DFT results

## Hf2ZrTi6CN2 (space group No. 8)
DFT-r2SCAN results
density: 7.072 g/cm³
mean distance to the nearest neighbour: 2.121 Å
lattice constant a: 7.674 Å
lattice constant b: 8.552 Å
lattice constant c: 5.560 Å
β of the conventional cell: 93.61 °